First-principles data

Task: estimate the HSE06 result for Cu$_{2}$PS$_{4}$ in I$\bar{4}$2m, tetragonal.
Answer: calculated band gap in one spin channel 3.28 eV

Q: What does HSE06 give for Bi$_{5}$In$_{2}$O$_{12}$ in C2/m, monoclinic?
A: The calculated band gap in one spin channel is 1.89 eV.

Q: What does HSE06 give for Cs3LiCd2F9 in P-3m1?
A: The calculated band gap in one spin channel is 7.06 eV.

Task: estimate the HSE06 result for Ba$_{2}$Ti$_{2}$O$_{5}$ in Imma, orthorhombic.
Answer: calculated band gap in one spin channel 3.84 eV